Computed values

Q: What does PBEsol give for wurtzite AlSb?
A: The unit-cell volume is 116.2 Å³, the number of formula units Z is 2 and the volume per atom is 29.05 Å³.

Q: What does PET-OMat-S (machine-learned potential) give for MgCo2S4 (Fd-3m)?
A: The unit cell volume is 938.5 Å³ and the number of formula units Z is 8.

Task: estimate the r²SCAN result for KSnF3 (Pnma).
Answer: volume of the unit cell 373.2 Å³ and number of formula units Z 4

Q: What does GFN1-xTB (tight binding) give for C4 Si3 Zr1 (#160)?
A: The unit cell volume (hexagonal axes) is 302.7 Å³ and the number of atoms in the cell is 24.

Task: estimate the HSE06 result for Ba2LaTaO6 (barium lanthanum tantalum oxide) (#4).
Answer: unit cell volume (Z = 2) 327.2 Å³

Q: What does PBE0 give for Ba7 O16 V1 (#8)?
A: The cell volume V is 791.0 Å³, the number of formula units Z is 2 and the volume per atom is 16.48 Å³.

Task: estimate the PET-MAD-S 1.6 (machine-learned potential) result for CaAu2Ga3 (P6/mmm).
Answer: unit cell volume 116.8 Å³ and number of formula units Z 1

Task: estimate the PBEsol result for V4NiGaC2 (vanadium nickel gallium carbide) (#187).
Answer: volume of the conventional unit cell 88.67 Å³ and number of atoms in the cell 8

Task: estimate the r²SCAN result for Ta2O5 (tantalum oxide) (#139).
Answer: cell volume 263.0 Å³, number of atoms in the cell 14 and volume per atom 18.79 Å³

Task: estimate the r2SCAN+rVV10 result for defect chalcopyrite CdIn2Te4.
Answer: cell volume (14 atoms) 493.8 Å³

Task: estimate the r²SCAN result for MgNi2In2 (P21/m).
Answer: unit cell volume (10 atoms) 171.7 Å³

Q: What does LDA give for ZrO2 (Fm-3m)?
A: The volume of the conventional unit cell is 125.5 Å³, the number of formula units Z is 4 and the volume per atom is 10.46 Å³.

Task: estimate the PW91 result for SnW2O8 (tin tungsten oxide) (#65).
Answer: cell volume V 267.0 Å³, number of atoms in the cell 22 and volume per atom 12.13 Å³

Task: estimate the r²SCAN result for intermetallic Ta2WRu (#225).
Answer: unit cell volume (16 atoms) 260.4 Å³ and volume per atom 16.28 Å³

Q: What does r2SCAN+rVV10 give for BaAg2GaS4 (barium silver gallium sulfide) (#121)?
A: The unit-cell volume (Z = 2) is 360.3 Å³.

Q: What does TPSS give for MgTaPt2 (P4/mmm)?
A: The cell volume (Z = 1) is 63.84 Å³.